formula  space group  theory  result
VMnRuGa  P4mm  r2SCAN  plasma frequency ωp 3.39 eV; Fermi velocity vF (rms) 3.09 ×10⁵ m/s; λ × ρ0 16.2 ×10⁻¹⁶ Ω m²; minimum plasma frequency 1.15 eV; largest principal plasma frequency 4.07 eV; resistivity scaling figure of merit ρλ for the best axis 11.5 ×10⁻¹⁶ Ω m²
Al2InLa9  P4/mmm  r2SCAN  plasma frequency ωp 3.50 eV; Fermi velocity vF (rms) 3.22 ×10⁵ m/s; λ × ρ0 14.5 ×10⁻¹⁶ Ω m²; minimum plasma frequency 3.40 eV; largest principal plasma frequency 3.55 eV; resistivity scaling figure of merit ρλ for the best axis 14.1 ×10⁻¹⁶ Ω m²
ScGeTe3  P21/m  r2SCAN+rVV10  plasma frequency ωp 2.28 eV; Fermi velocity vF (rms) 4.05 ×10⁵ m/s; λ × ρ0 41.2 ×10⁻¹⁶ Ω m²; minimum plasma frequency 1.05 eV; largest principal plasma frequency 3.41 eV; resistivity scaling figure of merit ρλ for the best axis 19.4 ×10⁻¹⁶ Ω m²
simple cubic bismuth  -  r2SCAN+rVV10  plasma frequency ωp 12.01 eV; Fermi velocity vF (rms) 18.8 ×10⁵ m/s; λ × ρ0 6.58 ×10⁻¹⁶ Ω m²
Bi7La3  Cmmm  r2SCAN+rVV10  plasma frequency ωp 4.44 eV; Fermi velocity vF (rms) 6.74 ×10⁵ m/s; λ × ρ0 18.6 ×10⁻¹⁶ Ω m²; minimum plasma frequency 3.59 eV; largest principal plasma frequency 5.18 eV; resistivity scaling figure of merit ρλ for the best axis 14.5 ×10⁻¹⁶ Ω m²
Sn2GaMgBa  I-4m2  r2SCAN  plasma frequency ωp 3.95 eV; Fermi velocity vF (rms) 6.00 ×10⁵ m/s; λ × ρ0 20.1 ×10⁻¹⁶ Ω m²; minimum plasma frequency 3.25 eV; largest principal plasma frequency 5.08 eV; resistivity scaling figure of merit ρλ for the best axis 12.3 ×10⁻¹⁶ Ω m²
BaBiO3 (barium bismuthate)  C2/m  r2SCAN  plasma frequency ωp 2.29 eV; Fermi velocity vF (rms) 4.90 ×10⁵ m/s; λ × ρ0 46.6 ×10⁻¹⁶ Ω m²; minimum plasma frequency 0.17 eV; largest principal plasma frequency 3.53 eV; resistivity scaling figure of merit ρλ for the best axis 19.9 ×10⁻¹⁶ Ω m²
V12Ge3As  Pmmm  r2SCAN  plasma frequency ωp 3.01 eV; Fermi velocity vF (rms) 1.83 ×10⁵ m/s; λ × ρ0 11.7 ×10⁻¹⁶ Ω m²; minimum plasma frequency 2.96 eV; largest principal plasma frequency 3.08 eV; resistivity scaling figure of merit ρλ for the best axis 11.4 ×10⁻¹⁶ Ω m²
Al3In8Sr3  Immm  r2SCAN  plasma frequency ωp 4.45 eV; Fermi velocity vF (rms) 7.50 ×10⁵ m/s; λ × ρ0 20.0 ×10⁻¹⁶ Ω m²; minimum plasma frequency 3.65 eV; largest principal plasma frequency 5.13 eV; resistivity scaling figure of merit ρλ for the best axis 15.1 ×10⁻¹⁶ Ω m²
Zn3PdSc  Pm-3m  r2SCAN  plasma frequency ωp 3.00 eV; Fermi velocity vF (rms) 3.25 ×10⁵ m/s; λ × ρ0 19.5 ×10⁻¹⁶ Ω m²
GaFe3N  R-3m  r2SCAN  plasma frequency ωp 1.44 eV; Fermi velocity vF (rms) 2.38 ×10⁵ m/s; λ × ρ0 60.9 ×10⁻¹⁶ Ω m²; minimum plasma frequency 0.77 eV; largest principal plasma frequency 1.67 eV; resistivity scaling figure of merit ρλ for the best axis 46.1 ×10⁻¹⁶ Ω m²
MgRuCuGa  F-43m  r2SCAN  plasma frequency ωp 5.79 eV; Fermi velocity vF (rms) 6.69 ×10⁵ m/s; λ × ρ0 10.4 ×10⁻¹⁶ Ω m²
Zr2YSi2  P4/mbm  r2SCAN  plasma frequency ωp 2.97 eV; Fermi velocity vF (rms) 2.81 ×10⁵ m/s; λ × ρ0 16.6 ×10⁻¹⁶ Ω m²; minimum plasma frequency 2.88 eV; largest principal plasma frequency 3.14 eV; resistivity scaling figure of merit ρλ for the best axis 15.4 ×10⁻¹⁶ Ω m²
Fe2ScB2C  I4/mmm  r2SCAN  plasma frequency ωp 3.45 eV; Fermi velocity vF (rms) 4.05 ×10⁵ m/s; λ × ρ0 17.8 ×10⁻¹⁶ Ω m²; minimum plasma frequency 2.25 eV; largest principal plasma frequency 3.91 eV; resistivity scaling figure of merit ρλ for the best axis 14.0 ×10⁻¹⁶ Ω m²
Cu8Sb  I4/mmm  r2SCAN  plasma frequency ωp 6.90 eV; Fermi velocity vF (rms) 8.55 ×10⁵ m/s; λ × ρ0 9.36 ×10⁻¹⁶ Ω m²; minimum plasma frequency 6.74 eV; largest principal plasma frequency 7.19 eV; resistivity scaling figure of merit ρλ for the best axis 8.59 ×10⁻¹⁶ Ω m²
Ir4ZrCa  F-43m  r2SCAN  plasma frequency ωp 2.39 eV; Fermi velocity vF (rms) 3.02 ×10⁵ m/s; λ × ρ0 29.4 ×10⁻¹⁶ Ω m²
Ga4Co5Mo  P4/mmm  r2SCAN  plasma frequency ωp 3.72 eV; Fermi velocity vF (rms) 4.87 ×10⁵ m/s; λ × ρ0 18.8 ×10⁻¹⁶ Ω m²; minimum plasma frequency 2.46 eV; largest principal plasma frequency 4.21 eV; resistivity scaling figure of merit ρλ for the best axis 14.6 ×10⁻¹⁶ Ω m²
Sr2Ni3CuAs4  P-4m2  r2SCAN  plasma frequency ωp 3.85 eV; Fermi velocity vF (rms) 4.69 ×10⁵ m/s; λ × ρ0 16.8 ×10⁻¹⁶ Ω m²; minimum plasma frequency 2.99 eV; largest principal plasma frequency 4.22 eV; resistivity scaling figure of merit ρλ for the best axis 14.0 ×10⁻¹⁶ Ω m²
VCu2Te3  C2/m  r2SCAN  plasma frequency ωp 1.82 eV; Fermi velocity vF (rms) 3.17 ×10⁵ m/s; λ × ρ0 50.0 ×10⁻¹⁶ Ω m²; minimum plasma frequency 1.34 eV; largest principal plasma frequency 2.41 eV; resistivity scaling figure of merit ρλ for the best axis 29.4 ×10⁻¹⁶ Ω m²
ordered Sr0.5Ca0.5Pd2  F-43m  r2SCAN  plasma frequency ωp 3.16 eV; Fermi velocity vF (rms) 4.11 ×10⁵ m/s; λ × ρ0 23.5 ×10⁻¹⁶ Ω m²
CoZr6Se2  P-62m  r2SCAN  plasma frequency ωp 3.14 eV; Fermi velocity vF (rms) 3.70 ×10⁵ m/s; λ × ρ0 18.8 ×10⁻¹⁶ Ω m²; minimum plasma frequency 1.77 eV; largest principal plasma frequency 4.82 eV; resistivity scaling figure of merit ρλ for the best axis 8.16 ×10⁻¹⁶ Ω m²
Sr3NiZn3  C2/m  r2SCAN  plasma frequency ωp 2.84 eV; Fermi velocity vF (rms) 3.52 ×10⁵ m/s; λ × ρ0 24.2 ×10⁻¹⁶ Ω m²; minimum plasma frequency 2.16 eV; largest principal plasma frequency 3.35 eV; resistivity scaling figure of merit ρλ for the best axis 19.1 ×10⁻¹⁶ Ω m²
GaNbRu2  P4/mmm  r2SCAN  plasma frequency ωp 3.90 eV; Fermi velocity vF (rms) 4.74 ×10⁵ m/s; λ × ρ0 17.7 ×10⁻¹⁶ Ω m²; minimum plasma frequency 2.23 eV; largest principal plasma frequency 4.51 eV; resistivity scaling figure of merit ρλ for the best axis 13.7 ×10⁻¹⁶ Ω m²
ZnZr2B2  Cmmm  r2SCAN  plasma frequency ωp 3.61 eV; Fermi velocity vF (rms) 5.78 ×10⁵ m/s; λ × ρ0 22.7 ×10⁻¹⁶ Ω m²; minimum plasma frequency 3.28 eV; largest principal plasma frequency 3.87 eV; resistivity scaling figure of merit ρλ for the best axis 20.7 ×10⁻¹⁶ Ω m²